{"formula": "2H-SiC", "xc": "r²SCAN+rVV10", "unit cell volume [Å³]": 41.19, "number of atoms in the cell": 4}
{"formula": "LuVO4", "sg": "Cmcm, no. 63", "xc": "PBEsol", "unit cell volume (24 atoms) [Å³]": 341.0, "volume per atom [Å³]": 14.21}